{"compound": "Mo2BC", "space_group": "Amm2", "method": "DFT-HSE06", "conventional cell volume (8 atoms) [Å³]": 78.99}
{"compound": "L12 ScGa3", "space_group": "#221", "method": "vdW-DF-cx", "conventional cell volume [Å³]": 68.20, "number of formula units Z": 1, "volume per atom [Å³]": 17.05}
{"compound": "H3Te2", "space_group": "#1", "method": "r2SCAN+D3(BJ)", "conventional cell volume [Å³]": 203.9, "number of atoms in the cell": 10, "volume per atom [Å³]": 20.39}
{"compound": "GdGa18B5N24", "space_group": "#1", "method": "HSEsol", "conventional cell volume (48 atoms) [Å³]": 496.3, "volume per atom [Å³]": 10.34}
{"compound": "Na2CuSbS4", "space_group": "#38", "method": "MACE-MPA-0 (machine-learned potential)", "remark": "doubtful: it relaxed to a cell whose proportions differ from the given one's by over 8%", "conventional cell volume [Å³]": 409.1, "number of atoms in the cell": 16}
{"compound": "TaVCSi", "space_group": "R3m", "method": "DFT-PBE", "conventional cell volume (hexagonal axes, 12 atoms) [Å³]": 155.7, "volume per atom [Å³]": 12.97}
{"compound": "LiSr2Cu3Se4", "space_group": "#26", "method": "r2SCAN+rVV10", "conventional cell volume (20 atoms) [Å³]": 407.0}
{"compound": "RaPb2P2", "space_group": "#164", "method": "TM", "conventional cell volume (Z = 1) [Å³]": 156.2}
{"compound": "CdHfN2", "space_group": "#156", "method": "DFT-HSE06", "conventional cell volume [Å³]": 54.44, "number of formula units Z": 1, "volume per atom [Å³]": 13.61}
{"compound": "tetragonal calcium titanate perovskite", "method": "rigid-ion Morse (force field)", "conventional cell volume [Å³]": 225.7, "number of formula units Z": 4}
{"compound": "Cd4Hg2Se2Te3S", "space_group": "C2", "method": "DFT-r2SCAN", "conventional cell volume (Z = 2) [Å³]": 755.2}
{"compound": "Ti4O5", "space_group": "P4/n", "method": "DFT-r2SCAN", "conventional cell volume [Å³]": 180.2, "number of formula units Z": 2}
{"compound": "Ga5BN4Sb2", "space_group": "#156", "method": "PET-OMAD-S (machine-learned potential)", "conventional cell volume [Å³]": 178.8, "number of atoms in the cell": 12}
{"compound": "magnesium oxide (MgO)", "method": "DFT-r2SCAN", "conventional cell volume [Å³]": 74.32, "number of atoms in the cell": 8, "volume per atom [Å³]": 9.291}
{"compound": "Al9P", "space_group": "Pmm2", "method": "DFT-r2SCAN", "conventional cell volume (80 atoms) [Å³]": 1354}
{"compound": "ZrCrN2", "space_group": "#123", "method": "DFT-PBE", "conventional cell volume (4 atoms) [Å³]": 43.58}